formula & symmetry & system & functional & result \\
\hline
MnTiO4 & P2_1/c & - & r²SCAN & direction-averaged hole mass mh (harmonic mean) 2.005 m_e; largest local spin magnetic moment μ_spin 2.744 Bohr magnetons \\
MgSeO3·2H2O & P2_1/c & (010) face, top layer H (out of OH), then H, O (out of MgSeOH), O, O, MgSeH (out of MgSeOH), O, O (out of OH) and H & r²SCAN & outward shift δz of outer H atoms with respect to mid-slab 0.00 Å \\
CaPd5Au7 & Imm2 & - & r²SCAN & cell volume per atom 17.9 A^3/atom \\
2H-BaNiO3 & P63/mmc & +2% biaxial strain in the (11-20) plane & HSE06+BSE & excitation energy of the lowest-lying bright excitonic state 2.707 eV \\
SnRhCuSe4 & Imma & - & r2SCAN + spin-orbit coupling & spin splitting of the valence band 0.00 meV; spin-splitting parameter α of the valence band 0.00 eV Å; energy separation of the spin-split conduction bands 0.00 meV; conduction-band spin-splitting constant α 0.00 eV Å \\
Mo2TbNa3O6 & C2/m & - & r2SCAN+U shifted to the HSE06 gap & long-wavelength limit of the optical refractive index n∞ 2.03; high-frequency dielectric constant 4.11; real part of the complex refractive index at 589 nm 2.09; double refraction at long wavelengths 0.155; birefringence (λ = 589 nm) 0.184; Abbe number Vd 22 \\
OsRuS4 & P2_1/c & (010) face, against: TiO2 & r2SCAN+rVV10 & semilocal ionisation potential IP = E_vac − EV 5.25 eV; CBM depth below vacuum (semi-local functional) 4.87 eV \\
BaCrP2O8 & C2/m & (11-2) face, top layer O, then O and 2 O, from the bulk band edges & HSE & surface ionization potential 8.92 eV \\